First-principles data

[r2SCAN meta-GGA] La5 Ru1 Sn2 in Pbam, no. 55: states at the Fermi level per eV per atom of its element (La 5d) = 1.00, states at the Fermi level per eV per atom of its element (La 4f) = 0.078, states at the Fermi level per eV per atom of its element (Ru 4d) = 0.25, states at the Fermi level per eV per atom of its element (Sn 5s) = 0.006, states at the Fermi level per eV per atom of its element (Sn 5p) = 0.20
[r2SCAN meta-GGA] Cu2 Pd5 Ta1 in I4/mmm, no. 139: states at the Fermi level per eV per atom of its element (Ta 5d) = 0.59, states at the Fermi level per eV per atom of its element (Pd 4d) = 0.15, states at the Fermi level per eV per atom of its element (Cu 3d) = 0.15